First-principles data

AgZnGaF6 [P-31c, no. 163]; r2SCAN; bulk modulus 57 GPa